Sr2TiSnO6 (P4/mmm) | CHGNet 0.3.0+D3(BJ) (machine-learned potential) | volume of the unit cell 128.4 Å³ | number of formula units Z 1 | volume per atom 12.84 Å³
TiSn3S8 (R-3m) | PBEsol | unit cell volume (hexagonal axes) 799.6 Å³ | number of atoms in the cell 36
ordered AgIn0.5Al0.5SSe (C2) | OFR2 | unit-cell volume 383.5 Å³ | number of atoms in the cell 16
NiRbO3 (P6_3/mmc) | r²SCAN+U | volume of the unit cell (10 atoms) 150.5 Å³